Simulation summary

1. Sn₂Si₂Ge (Cm): HSE06 unit cell volume 518.5 Å³, number of formula units Z 4
2. Cd₃STe₂ (I4̄m2): Stillinger-Weber (force field) unit cell volume (12 atoms) 368.7 Å³
3. wurtzite LiCl: r2SCAN unit cell volume (Z = 2) 82.00 Å³
4. alpha-VO(TeO₃) (P2₁/c): r²SCAN+U volume of the unit cell 308.2 Å³, number of formula units Z 4, volume per atom 12.84 Å³
5. Sr₂Ca₄Bi₂MgSiO₆ (Cmcm): r2SCAN volume of the unit cell 1274 Å³, number of formula units Z 4
6. Pb₄SSe₃ (Cmmm): PBEsol volume of the conventional unit cell 441.9 Å³, number of formula units Z 2
7. BaBiHf7O16 (P1): r²SCAN0 conventional cell volume (25 atoms) 318.8 Å³
8. PbCu₅Pt₂O₁₂ (Pn3̄): r2SCAN unit cell volume 410.4 Å³, number of formula units Z 2
9. CsCuC₂ (P4₂/mmc): HSE06 unit cell volume (8 atoms) 230.6 Å³, volume per atom 28.82 Å³
10. Ca₂Mg₁₀AlGa₃ (C2): PET-OMat-S (machine-learned potential) unit cell volume (32 atoms) 748.9 Å³, volume per atom 23.40 Å³
11. MgIn₂Se₄ (P4̄2m): r2SCAN cell volume (Z = 1) 200.8 Å³
12. Ba2AsP5 (P1): r²SCAN+rVV10 unit-cell volume (8 atoms) 198.2 Å³
13. SiC (Pmma): Tersoff (force field) cell volume V 84.97 Å³, number of formula units Z 4
14. Heusler VNi₂Al: PBEsol volume of the unit cell (Z = 4) 188.3 Å³, volume per atom 11.77 Å³
15. BaBi₂O₄ (C2/m): rVV10 cell volume 550.1 Å³, number of formula units Z 4
16. BaPd₂Sn (C2/m): BLYP unit cell volume (Z = 2) 224.1 Å³
17. Ba₂Pt₉Ag₂Zn₆ (R3̄m): r2SCAN unit cell volume (hexagonal axes, 57 atoms) 1008 Å³
18. Ir₂PbB₂ (I4/mmm): PET-OMAD-S (machine-learned potential) unit cell volume (10 atoms) 136.4 Å³
19. CaTiSb2 (R3m): PET-OMat-S (machine-learned potential) unit cell volume (hexagonal axes, Z = 3) 322.7 Å³, volume per atom 26.89 Å³
20. Mg₂Cd₅STe₆ (R3m): PET-OMat-S (machine-learned potential) volume of the unit cell (hexagonal axes) 1437 Å³, number of formula units Z 3
21. LaRhH6 (R-3m): SevenNet-0 (machine-learned potential) conventional cell volume (hexagonal axes) 237.2 Å³, number of atoms in the cell 24
22. Ag₂CdBr₂I₂ (P1): PET-OMat-S (machine-learned potential) unit cell volume 259.6 Å³, number of formula units Z 1
23. CaMg₃Nb₅ (Cm): r2SCAN unit cell volume 3135 Å³, number of formula units Z 16
24. Li₄Ag₂Te₃ (P3̄m1): r²SCAN+D4 unit cell volume (Z = 1) 211.8 Å³
25. KBiF4 (R-3m): PBEsol cell volume V (hexagonal axes) 305.9 Å³, number of formula units Z 3, volume per atom 16.99 Å³
26. B2 PdMn: LDA cell volume 27.25 Å³, number of formula units Z 1
27. kagome metal CsTi₃Bi₅: revTPSS unit cell volume (Z = 1) 273.7 Å³
28. ScHfVAl₃ (R3m): r2SCAN unit cell volume (hexagonal axes) 319.0 Å³, number of formula units Z 3, volume per atom 17.72 Å³
29. GaB₄AsP₃Sb (P1): PBEsol unit cell volume (10 atoms) 145.2 Å³, volume per atom 14.52 Å³
30. NbV₂C₂ (R3̄m): OFR2 volume of the unit cell (hexagonal axes, 15 atoms) 165.6 Å³
31. half-Heusler ScAuSn (F-43m): PBEsol unit cell volume (12 atoms) 264.6 Å³
32. Sr4Nb2O9 (P63/m): r2SCAN unit cell volume (30 atoms) 470.4 Å³